Calculated properties

Within DFT-r2SCAN, Li5ScCl8 in Cmmm is found to have a unit cell volume of 551.9 Å³ and a number of formula units Z of 2.
marcasite-type FeSe2 in Pnnm was studied in MACE-MPA-0 (machine-learned potential), where its unit cell volume equals 97.95 Å³ and its number of formula units Z equals 2.
HgCaSi in P63/mmc, No. 194 was studied in r²SCAN+rVV10, where its unit cell volume (6 atoms) equals 138.1 Å³ and its volume per atom equals 23.02 Å³.
Ni3CoSi2 in Ibam, No. 72 was studied in DFT-r2SCAN, where its unit cell volume equals 269.8 Å³, its number of formula units Z equals 4 and its volume per atom equals 11.24 Å³.
Within DFT-PBEsol, Au5Ge in P-1, No. 2 is found to have a unit cell volume of 103.0 Å³ and a number of formula units Z of 1.
LiSrSb in P4/nmm was studied in DFT (LDA), where its unit cell volume equals 155.3 Å³ and its number of formula units Z equals 2.
Within DFT-r2SCAN, Ce4H(NH2)3N4 in Cm is found to have a unit cell volume of 400.0 Å³, a number of atoms in the cell of 36 and a volume per atom of 11.11 Å³.
NbWO5 in P4/nmm was studied in MS0, where its unit cell volume (14 atoms) equals 200.5 Å³.